PtCoO2 (space group R-3m) by HSE06 => cell volume (hexagonal axes, 12 atoms) 121.9 Å³, volume per atom 10.16 Å³
Mg2Cd2Te3S (space group Cm) by r2SCAN0 => volume of the conventional unit cell 497.0 Å³, number of formula units Z 2
LaC8 (space group P6/mmm) by PBEsol => unit-cell volume (9 atoms) 100.4 Å³
IrRhZnAl (space group F-43m) by HSEsol+SOC => unit-cell volume 208.2 Å³, number of formula units Z 4
wurtzite MgS (space group P63mc) by PBEsol => cell volume (4 atoms) 90.05 Å³
C2HCl5 (space group Pnma) by r2SCAN+D4 => volume of the unit cell (32 atoms) 683.8 Å³
CdF2 (space group I41/amd) by r2SCAN+D4 => conventional cell volume 206.0 Å³, number of atoms in the cell 12, volume per atom 17.17 Å³
YAuSn (space group P63mc) by r2SCAN => cell volume 141.3 Å³, number of atoms in the cell 6, volume per atom 23.54 Å³